Calculated properties

compound; symmetry; functional; result
Ba1 Cl5 Y1; No. 15; r2SCAN+rVV10; "unit cell volume 831.3 Å³; number of atoms in the cell 28"
Sc1 Sn3; No. 63; r2SCAN; "unit cell volume 395.0 Å³; number of atoms in the cell 16; volume per atom 24.69 Å³"